Calculated properties

Formula & Space group & Functional & Remark & Result \\
\hline
Mn5Si3 & I4/mcm & r²SCAN & - & bulk modulus 119 GPa \\
P6/mmm YSi$_2$(11$\bar{2}$0)/I4$_1$/a HfGeO$_4$(112) & - & r2SCAN+rVV10 & - & shortest distance across 1.65 Å; interface dipole -1.06 eV \\
zinc aluminate spinel & - & r2SCAN0 & - & highest phonon at Γ with LO-TO splitting 862 cm⁻¹ \\
orthorhombic Al$_4$BaO$_7$ & Pnma, orthorhombic & r2SCAN shifted to the HSE06 gap & - & refractive index at 589 nm (along a) 1.66; refractive index at 589 nm (along b) 1.65; refractive index at 589 nm (along c) 1.65 \\
hexagonal CaNd$_3$Sc$_4$Te$_8$ & P6$_3$mc, hexagonal & r²SCAN & - & width of the hyperbolic range of photon energy 0.00 eV; chroma C* 18; lightness L* 52; redness a* 17; yellowness b* -1; least plasma energy over polarisations 1.58 eV \\
Pnma PdSi(111)/Fm$\bar{3}$m NiSi$_2$(111) & - & r2SCAN+rVV10 & - & work of separation 2.24 J/m²; shortest distance across 2.28 Å; contact potential -0.12 eV \\
orthorhombic distrontium silicide & - & r2SCAN+SOC & The undoped crystal's own electrons and holes change the coefficient by 10 μV/K or more up to 10¹⁸ per cm³ at 600 K and up to 10¹⁹ at 900 K, and the second set's often at heavier doping and lower temperature too. Those values, of which some even have their sign reversed, hang on the gap, and on giving electrons and holes the same relaxation time. r2SCAN usually makes a gap too narrow & undoped carriers of each sign (600 K) 1.3e+17 per cm³; undoped carriers of each sign (900 K) 2.3e+18 per cm³ \\
tetragonal InNScZr$_2$ & P4/mmm, tetragonal & r²SCAN & - & unscreened plasma energy of free electrons 3.38 eV; least unscreened plasma energy over polarisations 3.12 eV; lowest plasmon 13.14 eV; sunlight absorbed by an opaque piece 49 %; daylight through a 10 nm film 17 %; width of hyperbolic range 0.00 eV \\
monoclinic MgO$_9$Ru$_2$Sr$_3$ & P2$_1$/c, monoclinic & r²SCAN & - & largest spin moment within a sphere 1.41 μB; best other order less best altermagnet -14 meV per magnetic atom \\
tetragonal LaSn$_6$Sr & P4/mmm, tetragonal & r²SCAN & - & elastic constant (C11) 81.4 GPa; elastic constant (C12) 38.7 GPa; elastic constant (C13) 37.8 GPa; elastic constant (C33) 78.3 GPa; elastic constant (C44) 32.3 GPa; elastic constant (C66) 35.8 GPa \\
YFe4Ge2 & Pnnm & r2SCAN, with independent particles & - & film's extinction coefficient k at 365 nm 2.12; film's refractive index n at 365 nm 2.29 \\
scheelite-type BaMoO4 & I41/a & HSE06+BSE & - & binding energy of the lowest direct exciton 2.031 eV; energy of the lowest bright exciton 3.871 eV; refractive index at 589 nm with excitons 1.950 \\